DFT results

Formula	Space group	System	Method	Remark	Result
BaAgIn3	I4mm	-	r2SCAN	-	energy above the ground-state hull 0.0 meV/atom; energy of cohesion 2.89 eV per atom; electronic density of states at the Fermi level N(E$_{F}$) 0.40 per eV per atom; γ$_{band}$ 4.70 mJ/(mol K²); density 6.93 g cm⁻³
lanthanum platinum indium silicide (LaPt$_{2}$InSi)	P4/nmm, #129	-	r2SCAN	-	energy above the ground-state hull 0.0 meV/atom; energy of cohesion 5.57 eV per atom; electronic density of states at the Fermi level N(E$_{F}$) 0.60 per eV per atom; γ$_{band}$ 7.10 mJ/(mol K²); density 11.01 g cm⁻³; SOC-corrected formation energy -1.080 eV per atom
titanium monoantimonide (TiSb)	P2$_{1}$3, #198	-	PBEsol+DMFT	-	electronic specific heat coefficient C$_{el}$/T 3.626 mJ/(mol K²)
strontium indium oxide (Sr$_{7}$In$_{3}$O$_{2}$)	Cmmm, #65	-	r²SCAN, harmonic	-	ω$_{upper}$/ω$_{lower}$ of the lowest phonon gap (r2SCAN, 1 if none) 1; ZPVE (r²SCAN) 23.3 meV/atom; S$_{vib}$(298 K, r2SCAN) 505 J/(mol K)
Fe-Pt-Ni compound Fe$_{4}$PtNi	Cmmm, #65	under biaxial strain of +0.8% in the (001) plane	PBEsol+DMFT	-	electronic specific heat coefficient C$_{el}$/T 104.46 mJ/(mol K²)
Y2Ni4AgGe3	P-4m2	-	r2SCAN	-	energy above the ground-state hull 70 meV/atom; energy of cohesion 4.69 eV per atom; electronic density of states at the Fermi level N(E$_{F}$) 0.63 per eV per atom; γ$_{band}$ 14.9 mJ/(mol K²); density 7.57 g cm⁻³
strontium magnesium titanium nitride (SrMg$_{3}$TiN$_{4}$)	Cm, #8	-	r2SCAN	-	C$_{V}$ at 50 K 18.9 J/(mol K); C$_{V}$ at 100 K 59.4 J/(mol K); C$_{V}$ at 200 K 128.7 J/(mol K); C$_{V}$ at 298 K 167.4 J/(mol K); C$_{V}$ at 600 K 207.0 J/(mol K); C$_{V}$ at 1000 K 217.8 J/(mol K)
Mo$_{0.52}$Zr$_{0.36}$Co$_{0.12}$ metallic glass	-	-	r2SCAN	a learned potential made the glass	lattice vibrational entropy at room temperature 4.28 k_B per atom; phonon zero-point energy 28.5 meV/atom
Sc4MgRu3	P4/mmm	-	r2SCAN	-	energy above the ground-state hull 0.0 meV/atom; energy of cohesion 5.10 eV per atom; electronic density of states at the Fermi level N(E$_{F}$) 0.68 per eV per atom; γ$_{band}$ 12.88 mJ/(mol K²); density 5.78 g cm⁻³
tantalum niobium selenide (TaNbSe)	P4/nmm, #129	-	PBEsol+DMFT	-	electronic specific heat coefficient C$_{el}$/T 4.941 mJ/(mol K²)
Ni-Ga-Sn compound NiGaSn	F$\bar{4}$3m, #216	-	PBEsol+DMFT	-	electronic specific heat coefficient C$_{el}$/T 2.535 mJ/(mol K²)
Zr-Ni-Pt compound ZrNi$_{5}$Pt$_{6}$	Cmmm, #65	-	r2SCAN	-	energy above the ground-state hull 71 meV/atom; energy of cohesion 5.63 eV per atom; electronic density of states at the Fermi level N(E$_{F}$) 0.85 per eV per atom; γ$_{band}$ 24.1 mJ/(mol K²); density 15.5 g cm⁻³; SOC-corrected formation energy -0.363 eV per atom
W-Pt compound WPt$_{4}$	I4/m, #87	-	r2SCAN	-	energy above the ground-state hull 0.0 meV/atom; energy of cohesion 6.41 eV per atom; electronic density of states at the Fermi level N(E$_{F}$) 0.82 per eV per atom; γ$_{band}$ 9.60 mJ/(mol K²); density 21.04 g cm⁻³; SOC-corrected formation energy -0.254 eV per atom
vanadium gallium hydride (V$_{7}$Ga$_{3}$H$_{2}$)	Cmmm, #65	-	r2SCAN	-	energy above the ground-state hull 0.0 meV/atom; energy of cohesion 4.12 eV per atom; electronic density of states at the Fermi level N(E$_{F}$) 0.48 per eV per atom; γ$_{band}$ 13.7 mJ/(mol K²); density 6.80 g cm⁻³
rhombohedral β-cuprous thiocyanate (CuSCN)	-	-	r2SCAN	-	C$_{V}$ at 50 K 22.0 J/(mol K); C$_{V}$ at 100 K 44.4 J/(mol K); C$_{V}$ at 200 K 67.2 J/(mol K); C$_{V}$ at 298 K 77.2 J/(mol K); C$_{V}$ at 600 K 88.4 J/(mol K); C$_{V}$ at 1000 K 93.6 J/(mol K)
hafnium titanium nitride (HfTi$_{3}$N$_{2}$)	Amm2, #38	-	r2SCAN	-	energy above the ground-state hull 30 meV/atom; energy of cohesion 6.40 eV per atom; electronic density of states at the Fermi level N(E$_{F}$) 0.45 per eV per atom; γ$_{band}$ 6.42 mJ/(mol K²); density 7.42 g cm⁻³; SOC-corrected formation energy -1.406 eV per atom
Ba-Ag-In compound Ba$_{3}$Ag$_{2}$In$_{9}$	Immm, #71	-	r2SCAN	-	energy above the ground-state hull 38 meV/atom; energy of cohesion 2.85 eV per atom; electronic density of states at the Fermi level N(E$_{F}$) 0.28 per eV per atom; γ$_{band}$ 9.1 mJ/(mol K²); density 6.96 g cm⁻³
Co-Zn compound CoZn$_{15}$	P$\bar{6}$m2, #187	-	r2SCAN	-	energy above the ground-state hull 35 meV/atom; energy of cohesion 1.68 eV per atom; electronic density of states at the Fermi level N(E$_{F}$) 0.22 per eV per atom; γ$_{band}$ 8.3 mJ/(mol K²); density 7.89 g cm⁻³
La-Pd-Zn compound La$_{6}$PdZn	I4/mmm, #139	-	r2SCAN	-	energy above the ground-state hull 42 meV/atom; energy of cohesion 3.92 eV per atom; electronic density of states at the Fermi level N(E$_{F}$) 0.95 per eV per atom; γ$_{band}$ 17.84 mJ/(mol K²); density 6.55 g cm⁻³
Ti-Ag compound Ti$_{2}$Ag$_{3}$	P4/nmm, #129	-	r2SCAN	-	energy above the ground-state hull 64 meV/atom; energy of cohesion 3.58 eV per atom; electronic density of states at the Fermi level N(E$_{F}$) 0.41 per eV per atom; γ$_{band}$ 4.85 mJ/(mol K²); density 8.24 g cm⁻³
copper zinc oxide (Cu$_{2}$ZnO$_{2}$)	P4$_{1}$2$_{1}$2, #92	-	PET-MAD, harmonic, on a structure that the potential relaxed and DFT didn't	-	upper edge divided by lower edge of the lowest-frequency gap in the phonon spectrum computed with a machine-learning force field (1 without a gap) 1.41; MLIP zero-point energy E$_{ZPE}$ 52.3 meV/atom; S$_{vib}$ (298 K, MLIP) 132.5 J/(mol K)
Zn$_{2}$GaO$_{6}$N	P2$_{1}$/c, #14	-	PET-MAD, harmonic, at constant volume, on a structure that the potential relaxed and DFT didn't	-	harmonic heat capacity at 298 K by a learned potential 175 J/(mol K)
potassium manganese bromide (KMn$_{5}$Br$_{12}$)	C2/m, #12	-	r²SCAN+U+rVV10	-	energy above the ground-state hull 49 meV/atom; electronic density of states at the Fermi level N(E$_{F}$) 0.29 per eV per atom; γ$_{band}$ 12.2 mJ/(mol K²); density 4.17 g cm⁻³
Mg-Hf-Co compound MgHf$_{3}$Co$_{8}$	P3m1, #156	-	r2SCAN	-	energy above the ground-state hull 26 meV/atom; energy of cohesion 5.09 eV per atom; electronic density of states at the Fermi level N(E$_{F}$) 1.02 per eV per atom; γ$_{band}$ 28.8 mJ/(mol K²); density 10.58 g cm⁻³; SOC-corrected formation energy -0.213 eV per atom